1. monoclinic InGa4Al3Sb6As2 (Pm, No. 6): PET-OMat-S (machine-learned potential) unit cell volume 466.3 Å³, number of formula units Z 1, volume per atom 29.14 Å³
2. tetragonal ScAlRh2 (P4/mmm, No. 123): PET-OMAD-S (machine-learned potential) conventional cell volume (Z = 1) 58.16 Å³